Simulation summary

Q: What does DFT-HSE06 give for PbTa2 (space group Cmcm, No. 63)?
A: The θD from the mean sound velocity is 269.9 K.

Q: What does r²SCAN+rVV10 with HSE06 band edges give for the WSi2(110)–single-layer WSe2 interface (remark: this method failed a lab check: a barrier's change between two contacts, against spectra)?
A: The φBn is 0.636 eV and the φBp is 1.11 eV.

Task: estimate the DFT-HSE06 result for O on P's site in ZnAlPSe (space group R3m).
Answer: (−1/+1) transition level above the valence band 1.82 eV and (−1/+1) transition level below the conduction band 1.09 eV

Task: estimate the PBE0 result for the H–F complex (H_i–F_O) in monoclinic ZrO2 (space group P21/c, No. 14).
Answer: (0/+2) transition level above the valence band 4.15 eV

Q: What does DFT-r2SCAN give for Y4Pd12Cu (space group Im-3m)?
A: The Y-4d N(EF) per eV per Y atom is 0.30, the Pd-4d N(EF) per eV per Pd atom is 0.092 and the Cu-3d N(EF) per eV per Cu atom is 0.29.

Q: What does r²SCAN+U+rVV10 shifted to the HSE06 gap give for Mn(NH3)2Br2 (space group C2/m)?
A: The refractive index at 589 nm for light polarized at 9° to a is 1.72, the n (E ∥ b, λ = 589 nm) is 1.81 and the refractive index (589 nm, nearly ⊥ ab plane) is 1.82.

Task: estimate the DFT-r2SCAN result for TaHf2C2(010) surface (space group C2/c, No. 15).
Answer: surface formation energy 2.79 J/m²

Task: estimate the r²SCAN with HSE06 band edges result for a F self-interstitial in TaSrF7 (space group P21/m, No. 11) (in the growth that favours it most).
Answer: formation energy (charge +1, Fermi level at VBM) 1.07 eV, formation energy (charge 0, Fermi level at VBM) 1.03 eV and formation energy (charge -1, Fermi level at VBM) 4.19 eV

Task: estimate the DFT-r2SCAN result for GaCuCa (space group Pnma, No. 62).
Answer: absorption cross section per unit volume of a small sphere in water from 400 to 700 nm 21 μm²/μm³ and absorption cross section per unit volume of a small sphere in water from 700 to 1350 nm 6.0 μm²/μm³

Task: estimate the DFT-HSE06 result for CsICl6 (space group R-3, No. 148).
Answer: cell volume per atom 34.0 Å3/atom

Q: What does DFT-r2SCAN give for SnMgDy (space group I4/mmm, No. 139) (remark: 4f levels left out)?
A: The theoretical energy gap is 0.00 eV.

Q: What does HSE06 on a learned potential's paths give for O vacancy hopping in T′-phase CuLa2O4 (ion charge: -2, path: the easiest)?
A: The diffusion energy barrier is 0.78 eV.

Q: What does SG4 give for Ag2CuIn4 (space group C2/m) (at 1 GPa)?
A: The DOS within ~0.2 eV of EF is 0.357 states/eV per atom.

Q: What does DFT-HSE06 give for In on the Ga site in GaPd4La (space group Cmmm, No. 65) (1 in 6)?
A: The DOS within ~0.4 eV of EF is 0.277 states/eV per atom.

Task: estimate the DFT-PBEsol result for Ga2CS (space group P-4m2, No. 115).
Answer: me* 0.27 m₀

Q: What does r²SCAN+U give for Mo3Ba4O10 (space group I4/mmm, No. 139)?
A: The maximum local magnetic moment is 1.06 μ_B, the μ_0M_s is 0.00 T and the magnetic energy difference ΔE = E_other − EFM (lowest-energy other order) is -142 meV per magnetic atom.